First-principles data

rhombohedral C3 Ti1 U4 in R-3m
functional: r2SCAN
unit cell volume (hexagonal axes): 348.5 Å³
number of atoms in the cell: 24
volume per atom: 14.52 Å³

tetragonal As1 Cu1 Pd1 Sb1 Sr1 in P4/nmm
functional: optB88-vdW
unit cell volume (Z = 2): 215.3 Å³
volume per atom: 21.53 Å³

orthorhombic Cs4 N1 Na1 Pb1 S3 in Cmcm
functional: r2SCAN
unit cell volume: 1374 Å³
number of atoms in the cell: 40

monoclinic Pd5 Sn1 in C2/m
functional: HSE06
unit cell volume: 186.8 Å³
number of atoms in the cell: 12

rhombohedral Co9 Ta2 W1 in R3m
functional: EAM (force field)
unit cell volume (hexagonal axes, Z = 3): 440.0 Å³

TaVSe5 in Pmc21
functional: PBEsol
unit cell volume (Z = 2): 333.9 Å³

orthorhombic ordered Sc0.6Ga0.2Al0.2N in Imm2
functional: SevenNet-l3i5 (machine-learned potential)
unit cell volume: 214.8 Å³
number of atoms in the cell: 20
volume per atom: 10.74 Å³

rhombohedral Ag3 Ir1 Sr4 in R-3m
functional: PBEsol
unit cell volume (hexagonal axes, 24 atoms): 632.2 Å³

tetragonal In3 Ir1 in P42/mnm
functional: r2SCAN+rVV10
unit cell volume: 354.6 Å³
number of formula units Z: 4

rock-salt AgBr in Fm-3m
functional: r2SCAN+rVV10
unit cell volume: 188.6 Å³
number of formula units Z: 4
volume per atom: 23.57 Å³

monoclinic SiC3H9Cl in P21/m
functional: r2SCAN+rVV10
unit cell volume (Z = 2): 301.6 Å³

RbBaVSe4 in P21/m
functional: r2SCAN+rVV10
unit cell volume: 436.4 Å³
number of formula units Z: 2

TiAl3 in Pmmm
functional: LDA
unit cell volume (4 atoms): 62.19 Å³
volume per atom: 15.55 Å³

FeB-type titanium monoboride
functional: PBEsol
unit cell volume: 83.18 Å³
number of atoms in the cell: 8
volume per atom: 10.40 Å³

tetragonal In5 Mg2 O2 Y1 in I4/mmm
functional: PBEsol
unit cell volume: 447.5 Å³
number of formula units Z: 2
volume per atom: 22.37 Å³

tetragonal Al1 As1 In2 Sb2 in I-4m2
functional: PBEsol
unit cell volume: 367.6 Å³
number of formula units Z: 2
volume per atom: 30.63 Å³

trigonal Hf1 O6 V1 W1 in P312
functional: rMS-RPBEl
remark: not the ground state
unit cell volume (Z = 1): 101.5 Å³

hexagonal C2 In1 Sc4 Si1 in P-6m2
functional: HSE12s
unit cell volume (Z = 1): 139.4 Å³

monoclinic Ru1 Ta1 in C2/c
functional: PBEsol
unit cell volume (Z = 4): 125.0 Å³

Ni7CuIn4 in P-6m2
functional: r2SCAN
unit cell volume (12 atoms): 165.5 Å³

trigonal As2 Sr1 Zn2 in P-3m1
functional: SevenNet-0 (machine-learned potential)
unit cell volume (5 atoms): 115.8 Å³

orthorhombic Ga3 Nb12 Pd1 in Pmmm
functional: r2SCAN
unit cell volume: 275.5 Å³
number of atoms in the cell: 16
volume per atom: 17.22 Å³

Cd5S4Te in I-4m2
functional: HISS
unit cell volume (20 atoms): 536.0 Å³

tetragonal As3 La2 P1 Rh4 in P-4m2
functional: r2SCAN
unit cell volume: 182.3 Å³
number of formula units Z: 1

monoclinic C3 Mo2 Nb2 in C2/m
functional: r2SCAN
unit cell volume (Z = 2): 169.7 Å³

tetragonal Al4 Cu1 Ir2 Ru1 in P4mm
functional: PET-OMat-S (machine-learned potential)
unit cell volume: 108.2 Å³
number of atoms in the cell: 8

tetragonal Ba1 Ca2 H14 Ti2 in I4/mmm
functional: r2SCAN
unit cell volume (Z = 2): 367.5 Å³

monoclinic Hg1 S8 Sb4 in C2/c
functional: rVV10
unit cell volume (Z = 8): 2604 Å³

Ac2AsH2Cl in P-3m1
functional: r2SCAN
unit cell volume (6 atoms): 131.6 Å³

rhombohedral ordered Bi2Sn1.5Ge0.5O7 in R-3m
functional: SevenNet-l3i5+D3(BJ) (machine-learned potential)
unit cell volume (hexagonal axes): 885.6 Å³
number of atoms in the cell: 66

tetragonal ordered In0.25Ga0.75Sb in P-4m2
functional: PBEsol
unit cell volume (8 atoms): 240.5 Å³

hexagonal beryllium selenide in P63/mmc
functional: PET-OMat-S+D3(BJ) (machine-learned potential)
unit cell volume (4 atoms): 56.99 Å³
volume per atom: 14.25 Å³